* La2Co3O7 (P2_1): DFT-r2SCAN cell volume 331.2 Å³, number of atoms in the cell 24
* Sr3CdPtO6 (R-3c): PET-OMat-S (machine-learned potential) cell volume (hexagonal axes, Z = 6) 971.5 Å³, volume per atom 14.72 Å³
* BiInO2 (P6_3/mmc): r2SCAN+rVV10 cell volume 132.7 Å³, number of atoms in the cell 8
* HfAu2Zn (Fm-3m): DFT-HSE06 cell volume 282.3 Å³, number of formula units Z 4
* Cs2RbHgF5 (I4/mcm): DFT-r2SCAN cell volume (Z = 4) 825.1 Å³
* CsFe2Pb9 (P6/mmm): DFT-PBE cell volume (Z = 1) 376.4 Å³
* Ti3Ni15Ru5P6 (Cm): DFT-PBEsol cell volume 687.9 Å³, number of formula units Z 2, volume per atom 11.86 Å³
* CaZrTi2O7 (P-1): DFT-r2SCAN cell volume 507.3 Å³, number of formula units Z 4, volume per atom 11.53 Å³
* TiMo6 (Fmmm): PET-OMAD-S (machine-learned potential) cell volume (Z = 4) 429.5 Å³
* CuZrF6 (I4/m): DFT-PBEsol cell volume (16 atoms) 252.1 Å³
* TiNbCN (R3m): MACE-MPA-0 (machine-learned potential) cell volume (hexagonal axes) 125.3 Å³, number of atoms in the cell 12
* Fe2Co3PdNi2 (Cmmm): DFT (LDA) cell volume (Z = 2) 172.8 Å³
* K2VI5Br (I4mm): SevenNet-0 (machine-learned potential) (remark: doubtful: it relaxed to a cell whose proportions differ from the given one's by over 8%) cell volume 726.2 Å³, number of formula units Z 2
* Ta4WTiC6 (C2/m): DFT-PBE cell volume 262.3 Å³, number of atoms in the cell 24
* BaAg7Al5 (Imm2): DFT-r2SCAN cell volume (Z = 2) 485.9 Å³, volume per atom 18.69 Å³
* HfPtNiCu (Pmmm): r2SCAN+SOC cell volume (Z = 1) 57.33 Å³